According to r2SCAN+SOC, a neutral missing Ta atom (V(Ta)) (12-fold site) in IrTa₇ (space group Pm3̄) (32-site supercell) has a DOS near EF (about ±0.4 eV) of 0.784 states/eV per atom.

At the WC level, Ca₂HfN₄V (space group P2/m) (using the Ca₂HfTaN₄ cell parameters) shows a magnetic moment per atom of 0.1 μB/atom.

At the HSE06 with spin–orbit coupling level, the Al₀.₆₂₅Ga₀.₃₇₅As/In₀.₅Al₀.₅P interface, strained to GaAs (001) shows a calculated energy gap of Al₀.₆₂₅Ga₀.₃₇₅As of 1.955 eV and a calculated energy gap of In₀.₅Al₀.₅P of 2.199 eV.

According to r2SCAN meta-GGA, B₂₆Li₂Sr₃ (space group Cmmm) has a mass per unit volume of 3.06 g cm⁻³, an E_hull (compound itself excluded from the hull) of 43 meV atom⁻¹ and a cohesive energy of 5.86 eV/atom.

According to HSE06 with spin–orbit coupling, electrons in Sr(H2PO2)2 (space group C2/c) has a (S²σ/τ)_max at T = 300 K of 11 ×10¹⁰ W/(m K² s), a (S²σ/τ)_max at T = 600 K of 24 ×10¹⁰ W/(m K² s) and a (S²σ/τ)_max at T = 900 K of 29 ×10¹⁰ W/(m K² s).

According to r2SCAN+rVV10, GeSi2O6 (space group C2) has a mass per unit volume of 3.31 g cm⁻³, an E_hull (compound itself excluded from the hull) of 49 meV atom⁻¹ and a cohesive energy of 6.01 eV/atom.

At the r2SCAN+rVV10 level, Imma Ca3GeO(110) on P63/mmc WSe2(0001) shows a W_sep of 0.56 J/m², a shortest distance across the interface of 3.07 Å and an interface dipole barrier of -1.18 eV.

At the r2SCAN meta-GGA level, Al₈Pd₃Y₃ (space group C2/m) (remark: metallic, and in good metals electrons carry most of the heat) shows a bulk-to-shear modulus ratio of 1.95, a vl of 5.79 km s⁻¹, a vt of 3.20 km s⁻¹, a mean sound velocity vm of 3.56 km s⁻¹, a θD of 402 K and a κph,min of 0.97 W/m-K.

At the r2SCAN meta-GGA level, Ba₂S₆VZr (space group Fm3̄m) shows a volume per atom of 23 Å^3/atom.

According to r2SCAN+rVV10, Hf₂Te₃ (space group P1̄) has a calculated Eg^SOC of 0.00 eV.

At the r2SCAN meta-GGA level, yttrium calcium oxyborate (space group Cm) shows a bulk modulus of 109 GPa.

According to r2SCAN meta-GGA, CTaV₃ (space group Pnma) has a shortest V–C bond length of 2.18 Å and a shortest Ta–C bond length of 2.39 Å.

According to HSE06 hybrid DFT, a missing B atom (V(B)) in AgBHg₂S₄ (space group Pmn2₁) (remark: further charges may be stable) has an ε(+/-) − Ev of 1.06 eV, an Ec − ε(+/-) of 0.58 eV, an ε(-/3-) − Ev of 1.42 eV and an Ec − ε(-/3-) of 0.22 eV.

At the r2SCAN meta-GGA level, AlPRu₂ (space group P4/mmm) shows an occupation n_4d per Ru atom of 7.4, an occupied Ru 4d band centre relative to EF of -3.19 eV, an occupation n_3p per Al atom of 2.0, an occupied Al 3p band centre relative to EF of -4.69 eV, an occupation n_3p per P atom of 3.2 and an occupied P 3p band centre relative to EF of -6.04 eV.

At the r2SCAN with spin–orbit coupling level, electrons as charge carriers in As₂O₈ScY (space group I4̄m2) shows a 600 K Seebeck coefficient when doped to 1e+18 carriers per cubic centimeter of -570 μV K⁻¹, a 600 K Seebeck coefficient when doped to 1e+19 carriers per cubic centimeter of -376 μV K⁻¹, a 600 K Seebeck coefficient when doped to 1e+20 carriers per cubic centimeter of -207 μV K⁻¹ and a 600 K Seebeck coefficient when doped to 1e+21 carriers per cubic centimeter of -87 μV K⁻¹.

According to r2SCAN meta-GGA, Mg₃Pd₅ (space group Pbam) has a plasma energy ħω_p of 4.46 eV, an rms Fermi velocity ⟨v_F²⟩^(1/2) of 6.42 ×10⁵ m/s, a product of electrical resistivity ρ and carrier mean free path λ of 17.0 ×10⁻¹⁶ Ω m², a min. plasma freq. of 3.96 eV, a plasma frequency along the direction where it is highest of 4.80 eV and a resistivity scaling figure of merit ρλ for the best axis of 15.6 ×10⁻¹⁶ Ω m².